Computed values

Cl₃NPr₄S₃ (#186) by r²SCAN -> mass-specific isochoric heat capacity at 298 K 0.323 kJ/(kg K)